Calculated properties

According to r2SCAN meta-GGA, Hf2ZnSb (P21/m, monoclinic) has a mean imaginary dielectric constant ε₂ due to interband transitions at wavelengths of 800 to 2500 nm of 22.
According to r2SCAN meta-GGA, CuZn4 (I4/m) has a mean imaginary dielectric constant ε₂ due to interband transitions at wavelengths of 800 to 2500 nm of 28.